Computed values

Compound & Functional & VBM of BaTe relative to Al$_2$O$_3$ [eV] & CBM of BaTe relative to Al$_2$O$_3$ [eV] \\
\hline
Fm$\bar{3}$m BaTe(100) deposited on R$\bar{3}$c Al$_2$O$_3$(01$\bar{1}$2) & r2SCAN+rVV10 with HSE06 band edges & 3.19 & -2.96 \\